Simulation summary

- orthorhombic InCuO [#67]: MACE-MPA-0 (machine-learned potential) unit cell volume 212.1 Å³, number of formula units Z 4
- rhombohedral KPrS2 [#166]: r²SCAN+rVV10 unit cell volume (hexagonal axes) 335.2 Å³, number of formula units Z 3, volume per atom 27.93 Å³
- tetragonal Li2TlCl5 [#107]: DFT-PBEsol (remark: doubtful: two programs disagree under PBEsol) unit cell volume 575.4 Å³, number of atoms in the cell 16
- Ag2SnGeAs2 [P1]: MACE-MPA-0 (machine-learned potential) unit cell volume 141.2 Å³, number of atoms in the cell 6